Simulation summary

BaMg7Zn5 [Imm2]
functional: r2SCAN
unscreened plasma energy of the conduction electrons: 4.29 eV
minimum principal-axis bare plasma energy ħω_p,min: 3.60 eV
energy of the lowest plasmon mode: 10.96 eV
plasmonic FOM (−Re ε/Im ε) at 633 nm: 1.1
solar absorptivity of the opaque material: 22 %
light transmittance τ_v of a 10 nm layer: 18 %